Calculated properties

| Formula | Symmetry | System | Functional | Third- to second-order force ratio F_3/F_2 in percent at classical thermal displacements | Γ_4ph as a percentage of Γ_total for heat-carrying phonons | Percentage contribution of tunneling to thermal conductivity |
|---|---|---|---|---|---|---|
| güggenite (Cu2MgO3) | - | at a temperature of 600 K | DFT (r2SCAN) | 27 | 12 | 7 |
| monoclinic Bi2MgO6Pt | P21/c, No. 14 | at a temperature of 300 K | DFT (r2SCAN) | 14 | 4 | 10 |